Calculated properties

At the GW (G0W0@PBEsol) level, Ag3AlGa2O6 [C2/m, #12] shows a calculated band-gap energy of 2.11 eV.
At the r²SCAN+U level, double perovskite CaMnTi2O6 [P42mc, #105] (300 K) shows a κL along a of 3.9 W/(m K), a κL along b of 3.9 W/(m K) and a lattice thermal conductivity κl in the c direction of 3.3 W/(m K).
According to r²SCAN+rVV10, Hf2GaN [P63/mmc, #194] has an average volume per atom of 15.2 Å³/atom.
At the r2SCAN level, Ca2Ni3Ga [P63/mmc] shows a DOS at the Fermi level of 0.60 per eV per atom.
At the rVV10 level, Zr2TiS6 [C2/m, #12] shows a minimum optical phonon frequency ω_min at the Γ point (imaginary modes negative) of -65.16 cm^-1.
At the MACE-MPA-0 (machine-learned potential) level, Sn6Se5 [C2/m, #12] shows a bulk modulus K of 29 GPa.
According to r²SCAN+rVV10, Sr8As5Cl [I-4, #82] has an electric field gradient Vzz at Cl of 0.05 ×10²¹ V/m², an EFG asymmetry parameter η at the Cl site of 0.00, an absolute value of the nuclear quadrupole coupling constant of chlorine of 0.099 MHz and a highest nuclear quadrupole resonance frequency of chlorine of 0.049 MHz.
According to PBEsol, InGa3P4 [Pmm2, #25] (remark: doubtful) has a direction-averaged optical dielectric constant of 10.90 and a static refractive index n(0) averaged over directions of 3.302.
According to r2SCAN, α-cristobalite beryllium fluoride [P41212, #92] has a calculated band-gap energy of 9.22 eV.
According to HSE06 with spin–orbit coupling, n-type carriers in ZnAl2TeSe3 [P1, #1] has a (PF/τ)_max (300 K, abs(S) ≥ 100 μV/K) of 2.2 ×10¹⁰ W/(m K² s) and a (PF/τ)_max (600 K, abs(S) ≥ 100 μV/K) of 17 ×10¹⁰ W/(m K² s).
According to r2SCAN, La2TeO6 (lanthanum orthotellurate) [P212121, #19] (300 K) has a phonon thermal conductivity in the a direction inside one 100 nm grain of 2.0 W/(m K), a phonon thermal conductivity in the b direction inside one 100 nm grain of 2.1 W/(m K) and a κL along c in a single 100 nm grain of 1.9 W/(m K).
According to r2SCAN, BaHgO2 [R-3m, #166] has a high-frequency dielectric constant of 3.43, a lattice contribution to the permittivity ε_latt of 4.47, a refraction index of 1.85, a n_max − n_min of 0.271, a sub-bandgap reflectance of 0.089 and an electronic polarisability of 10.2 Å³ per formula unit.
At the r2SCAN level, Ir3PdSi4 [Pm, #6] shows a DOS at the Fermi level of 0.19 per eV per atom.
According to r2SCAN, the (010) surface of In2Al2PSb3 [Cm] (10.9 Å film) has a CBM depth below vacuum of 4.09 eV.
According to r2SCAN, Zr2Fe3Ru [P63/mmc, #194] has an electric field gradient Vzz at Ru of -5.71 ×10²¹ V/m², an EFG asymmetry parameter η at the Ru site of 0.00, an absolute value of the nuclear quadrupole coupling constant of ruthenium of 63.5 MHz and a highest nuclear quadrupole resonance frequency of ruthenium of 19.1 MHz.
According to the Boltzmann equation for a metal (on r²SCAN's electron-phonon coupling, with PBEsol's spin-orbit correction), Ag2CuSbTe4 [I-42m, #121] has an electronic mean free path ℓ at room temperature from r²SCAN, with any spin–orbit coupling correction included of 5.6 nm, a r2SCAN electron-phonon resistivity at room temperature, SOC-corrected where applicable of 135.68 μΩ·cm, a r2SCAN resistivity of a square wire of width 8 nm at room temperature, including any spin-orbit correction of 178.6 μΩ·cm, a Drude relaxation time at room temperature (r2SCAN, with any spin-orbit correction) of 15.6 fs, a ratio of the largest to the smallest principal resistivity of 1.70 and a lowest principal resistivity ρ_min at room temperature (phonon scattering only) of 117.00 μΩ·cm.